First-principles data

Ag2HgO4Si [I-42m]
functional: SevenNet-0 (machine-learned potential)
lowest q = 0 optical phonon frequency ν_opt (minus sign if imaginary): 15.70 1/cm

La3Ag2Zn2Si4 [Immm]
functional: r2SCAN
elastic tensor component C11: 164 GPa
elastic tensor component C12: 46.7 GPa
elastic tensor component C13: 52.0 GPa
elastic tensor component C22: 137 GPa
elastic tensor component C23: 51.4 GPa
elastic tensor component C33: 166 GPa